DFT results

Q: What does r²SCAN+rVV10 give for a-Ti₀.₇₁Ta₀.₁₆Zr₀.₁₃O₂.₀₈ (remark: a learned potential made the glass)?
A: The phonon entropy at 300 K is 2.14 k_B per atom and the ZPE is 73.7 meV atom⁻¹.

Q: What does r²SCAN give for amorphous Fe44P25Co17Si14 (remark: a learned potential made the glass)?
A: The phonon entropy at 300 K is 3.10 k_B per atom and the ZPE is 45.1 meV atom⁻¹.